{"compound": "Ti2Fe2Rh2ZnAl", "space_group": "P-4m2", "method": "BEEF-vdW", "unit cell volume [Å³]": 107.2, "number of formula units Z": 1, "volume per atom [Å³]": 13.40}
{"compound": "hexagonal ZnSc2PbO6", "space_group": "P-6m2", "method": "GGA-PBE", "conventional cell volume [Å³]": 129.6, "number of formula units Z": 1}
{"compound": "monoclinic La2Sc4As2S", "space_group": "Cm", "method": "r²SCAN", "cell volume (18 atoms) [Å³]": 435.7, "volume per atom [Å³]": 24.21}
{"compound": "ScHfN2", "space_group": "R-3m", "method": "r²SCAN", "volume of the conventional unit cell (hexagonal axes, Z = 3) [Å³]": 137.6, "volume per atom [Å³]": 11.47}
{"compound": "VRhNi2", "space_group": "P4/mmm", "method": "HSE", "unit-cell volume [Å³]": 46.62, "number of atoms in the cell": 4, "volume per atom [Å³]": 11.66}
{"compound": "cubic Ga3AlSb4", "space_group": "P-43m", "method": "r2SCAN+rVV10", "unit cell volume (8 atoms) [Å³]": 229.1}
{"compound": "monoclinic NaNiO2", "space_group": "P21/c", "method": "r²SCAN", "volume of the unit cell [Å³]": 78.08, "number of atoms in the cell": 8, "volume per atom [Å³]": 9.760}
{"compound": "wurtzite GaP", "method": "PET-OMat-S (machine-learned potential)", "cell volume V (4 atoms) [Å³]": 83.62}